Q: What does r²SCAN give for Y₂CuIn₃ (space group Cm)?
A: The resistivity times mean free path along worst axis is 24.4 ×10⁻¹⁶ Ω m² and the spin polarisation of current is 13 %.

Q: What does r²SCAN+rVV10 give for Sr₇Sb₃N₂ (space group I4/mmm)?
A: The resistivity times mean free path along worst axis is 224 ×10⁻¹⁶ Ω m².

Task: estimate the r²SCAN result for Ba₂PdIn₄Ga₃ (space group P4̄m2).
Answer: resistivity times mean free path along worst axis 33.1 ×10⁻¹⁶ Ω m²

Task: estimate the r²SCAN result for Zr3TaV8 (space group R3m).
Answer: resistivity times mean free path along worst axis 18.7 ×10⁻¹⁶ Ω m² and spin polarisation of current 38 %

Task: estimate the r²SCAN+rVV10 result for Ta₄Pd₃Se₁₆ (space group C2/m).
Answer: resistivity times mean free path along worst axis 297 ×10⁻¹⁶ Ω m²

Task: estimate the r²SCAN result for Ni5RuZn6 (space group Cmmm).
Answer: resistivity times mean free path along worst axis 14.6 ×10⁻¹⁶ Ω m²

Q: What does r²SCAN give for MnFe₂Co (space group I4/mmm)?
A: The resistivity times mean free path along worst axis is 12.1 ×10⁻¹⁶ Ω m² and the spin polarisation of current is -8 %.

Task: estimate the r²SCAN result for YAu₂Zn₄ (space group P4₂/mnm).
Answer: resistivity times mean free path along worst axis 18.7 ×10⁻¹⁶ Ω m²

Task: estimate the r²SCAN result for Ba₅InGa₅ (space group P6̄m2).
Answer: resistivity times mean free path along worst axis 53.9 ×10⁻¹⁶ Ω m²

Q: What does r²SCAN give for Sr₂MnPt₄Sb₃ (space group P4̄m2)?
A: The resistivity times mean free path along worst axis is 35.7 ×10⁻¹⁶ Ω m².

Task: estimate the r²SCAN result for Pt₃In₂Ge (space group Cmcm).
Answer: resistivity times mean free path along worst axis 20.1 ×10⁻¹⁶ Ω m²

Q: What does r²SCAN give for La₂Rh₄AuAs₃ (space group P4̄m2)?
A: The resistivity times mean free path along worst axis is 36.8 ×10⁻¹⁶ Ω m².

Task: estimate the r²SCAN result for Co₂NiGa₄ (space group I4/mmm).
Answer: resistivity times mean free path along worst axis 14.0 ×10⁻¹⁶ Ω m²

Q: What does r²SCAN give for BaFeZnGa2 (space group P4/mmm)?
A: The resistivity times mean free path along worst axis is 114 ×10⁻¹⁶ Ω m².

Q: What does r²SCAN give for MgGa₆Al₂ (space group C2/c)?
A: The resistivity times mean free path along worst axis is 21.7 ×10⁻¹⁶ Ω m².

Task: estimate the r²SCAN result for SrInAl (space group Ima2).
Answer: resistivity times mean free path along worst axis 64.1 ×10⁻¹⁶ Ω m²

Q: What does r²SCAN give for LaNi3Rh2 (space group Cmmm)?
A: The resistivity times mean free path along worst axis is 11.2 ×10⁻¹⁶ Ω m².

Q: What does r²SCAN give for Ce₅CmN₆ (space group C2/m)?
A: The resistivity times mean free path along worst axis is 20.0 ×10⁻¹⁶ Ω m² and the spin polarisation of current is 55 %.

Q: What does r²SCAN give for Mg4Ni3Sn8 (space group P-4m2)?
A: The resistivity times mean free path along worst axis is 26.3 ×10⁻¹⁶ Ω m².

Q: What does r²SCAN+rVV10 give for SrCu2Sb2O4Se2 (space group I4/mmm)?
A: The resistivity times mean free path along worst axis is 549 ×10⁻¹⁶ Ω m².

Q: What does r²SCAN give for V₆Fe₇ (space group R3̄m)?
A: The resistivity times mean free path along worst axis is 19.0 ×10⁻¹⁶ Ω m² and the spin polarisation of current is -4 %.

Task: estimate the r²SCAN result for Ta2NbAlB8 (space group P6/mmm).
Answer: resistivity times mean free path along worst axis 16.5 ×10⁻¹⁶ Ω m²

Task: estimate the r²SCAN+rVV10 result for Sr₃Ag₂As₄ (space group C2/m).
Answer: resistivity times mean free path along worst axis 616 ×10⁻¹⁶ Ω m²

Task: estimate the r²SCAN result for Ag5Se2F2 (space group C2/m).
Answer: resistivity times mean free path along worst axis 78.2 ×10⁻¹⁶ Ω m²

Task: estimate the r²SCAN result for MgMnRh₄Al₂ (space group P4/mmm).
Answer: resistivity times mean free path along worst axis 16.4 ×10⁻¹⁶ Ω m²

Q: What does r²SCAN give for ZrMn6Si6 (space group P6/mmm)?
A: The resistivity times mean free path along worst axis is 48.3 ×10⁻¹⁶ Ω m².

Q: What does r²SCAN give for Ho₅In₃ (space group I4/mcm)?
A: The resistivity times mean free path along worst axis is 43.8 ×10⁻¹⁶ Ω m².

Task: estimate the r²SCAN result for FeRuIr₂ (space group I4/mmm).
Answer: resistivity times mean free path along worst axis 13.4 ×10⁻¹⁶ Ω m²

Task: estimate the r²SCAN result for Zr₃NbZn₂ (space group Cmmm).
Answer: resistivity times mean free path along worst axis 19.4 ×10⁻¹⁶ Ω m²

Task: estimate the r²SCAN result for NbPdPt (space group Pmmm).
Answer: resistivity times mean free path along worst axis 20.4 ×10⁻¹⁶ Ω m²

Task: estimate the r²SCAN result for Li₃Pd₄Ge (space group I4/mmm).
Answer: resistivity times mean free path along worst axis 16.5 ×10⁻¹⁶ Ω m²

Q: What does r²SCAN give for LaCoIr₂Al₄ (space group R3̄m)?
A: The resistivity times mean free path along worst axis is 132 ×10⁻¹⁶ Ω m².